First-principles data

Within r2SCAN, TiCoAl in I4mm (-1% uniaxial strain along [001]) is found to have a V/N of 13.4 Å3/atom.
Sn3C in P63mc was studied in PET-MAD-S 1.6 (machine-learned potential), where its V/N equals 24.0 Å3/atom.